formula, space group, functional, result
C40H24F4N2O8Rh2, P-1, r2SCAN+rVV10 shifted to the HSE06 gap, calculated absorption threshold measured from the band-gap energy 0.00 eV; photon energy hν at the 10 per micron onset of direct absorption 2.08 eV; limiting efficiency of a 0.5-micrometre-thick solar cell based on the direct absorption spectrum 13.6 %
Cs2BeHfS4, Fddd, r2SCAN+rVV10, energy separation between the two highest valence bands 0.00 eV